First-principles data

Crystal  Symmetry  Theory  Result
Hf$_{4}$N$_{3}$  I4/mmm, no. 139  DFT-r2SCAN  Drude plasma energy ħΩ_p 4.44 eV; square root of the mean-square Fermi velocity 4.87 ×10⁵ m/s; ρ$_{0λ}$ product 14.2 ×10⁻¹⁶ Ω m²; lowest Drude plasma frequency 4.27 eV; maximum plasma frequency 4.75 eV; electrical resistivity times electron mean free path (ρ·λ) for transport along the best axis 14.1 ×10⁻¹⁶ Ω m²
AlRuCoSc  F$\bar{4}$3m, no. 216  DFT-r2SCAN  Drude plasma energy ħΩ_p 3.53 eV; square root of the mean-square Fermi velocity 2.72 ×10⁵ m/s; ρ$_{0λ}$ product 11.5 ×10⁻¹⁶ Ω m²
NiNSe  P2$_{1}$/c, no. 14  r²SCAN+rVV10  Drude plasma energy ħΩ_p 2.12 eV; square root of the mean-square Fermi velocity 2.74 ×10⁵ m/s; ρ$_{0λ}$ product 41.0 ×10⁻¹⁶ Ω m²; lowest Drude plasma frequency 0.20 eV; maximum plasma frequency 2.60 eV; electrical resistivity times electron mean free path (ρ·λ) for transport along the best axis 27.5 ×10⁻¹⁶ Ω m²
SrRhIrB2  I-4m2  DFT-r2SCAN  Drude plasma energy ħΩ_p 1.88 eV; square root of the mean-square Fermi velocity 4.96 ×10⁵ m/s; ρ$_{0λ}$ product 73.5 ×10⁻¹⁶ Ω m²; lowest Drude plasma frequency 1.52 eV; maximum plasma frequency 2.04 eV; electrical resistivity times electron mean free path (ρ·λ) for transport along the best axis 64.7 ×10⁻¹⁶ Ω m²